{"formula": "Ba₂Mn₃Sb₂O₂", "sg": "I4/mmm, tetragonal", "case": "neutral Mn vacancy defect, 2a site (0, 0, 0), Mn-rich conditions", "xc": "DFT (r2SCAN)", "unrelaxed formation energy [eV]": 2.60, "change of net moment [μB]": 6}